crystal  symmetry  method  S_vib(50 K) [J/(mol K)]  S_vib(100 K) [J/(mol K)]  S_vib(200 K) [J/(mol K)]  S_vib(298 K) [J/(mol K)]  S_vib(600 K) [J/(mol K)]  S_vib(1000 K) [J/(mol K)]
Ge8 Ni5 Sc9  Immm, orthorhombic  DFT (r2SCAN)  46  196  477  673  1043  1320
Mo4Ni2C  Fd-3m  DFT (r2SCAN)  9.8  49.0  126.0  182.7  295.4  382.2